Computed values

GaPt15Mn4 (P4/mmm, tetragonal) / r²SCAN / theoretical band gap 0.0 eV
4H hexagonal Ag, +1% uniaxial strain along [11-20] / LDA / theoretical band gap 0.0 eV [observed: unstrained Ag (phase not stated): band gap = 0 eV (a metal, no gap)]